crystal, symmetry, functional, result
Ti2MnB6, "R-3m, no. 166", PET-OMat-S (machine-learned potential), cell volume V (hexagonal axes) 222.7 Å³; number of formula units Z 3
Cd3PbSe4, "Pm-3m, no. 221", PET-MAD-S 1.6 (machine-learned potential), cell volume V 197.4 Å³; number of formula units Z 1
AgCu3, "P4/nmm, no. 129", r²SCAN, cell volume V 103.7 Å³; number of atoms in the cell 8
In2AlN2, "Pmc21, no. 26", r²SCAN, cell volume V (Z = 16) 1239 Å³